DFT results

Crystal & Symmetry & Case & Theory & Result \\
\hline
Al$_{3}$BN$_{2}$As$_{2}$ & P3m1, trigonal & - & MACE-MPA-0 (machine-learned potential) & minimum optical phonon frequency ω$_{min}$ at the Γ point (imaginary modes negative) 75.03 cm^-1 \\
B2 CoFe & Pm-3m & +2.4% biaxial strain in the (110) plane & HISS & minimum optical phonon frequency ω$_{min}$ at the Γ point (imaginary modes negative) 253.4 cm^-1 \\
TiSiO$_{4}$ & F$\bar{4}$3m, cubic & - & DFT (LDA) & minimum optical phonon frequency ω$_{min}$ at the Γ point (imaginary modes negative) 24.53 cm^-1 \\
Mg2GeO4 & Fd-3m & at 3 GPa & rigid-ion Morse (force field) & minimum optical phonon frequency ω$_{min}$ at the Γ point (imaginary modes negative) 197.2 cm^-1 \\
W$_{2}$VC$_{2}$N & Amm2, orthorhombic & - & DFT-PBEsol & minimum optical phonon frequency ω$_{min}$ at the Γ point (imaginary modes negative) 206.6 cm^-1; electron-phonon coupling strength λ 0.102; electronic mean free path ℓ at 300 K 25.86 nm \\
Ba$_{4}$As$_{2}$HBr & R$\bar{3}$m, rhombohedral & under biaxial strain of +1.5% in the (0001) plane & SevenNet-0 (machine-learned potential) & minimum optical phonon frequency ω$_{min}$ at the Γ point (imaginary modes negative) 33.38 cm^-1 \\
ordered ZnS$_{0.25}$Se$_{0.25}$Te$_{0.5}$ & Cm & under uniaxial strain of -1.5% in the [010] direction & DFT-PBEsol & minimum optical phonon frequency ω$_{min}$ at the Γ point (imaginary modes negative) 45.75 cm^-1 \\
NiFeHfSi$_{2}$ & I$\bar{4}$m2, tetragonal & - & DFT-PBEsol & minimum optical phonon frequency ω$_{min}$ at the Γ point (imaginary modes negative) 138.2 cm^-1 \\